Calculated properties

r2SCAN run on BiTiSbO6 (space group P-31c), (10-12) surface, ending in 2 O over 2 O and TiSb finished: calculated surface band gap = 2.07 eV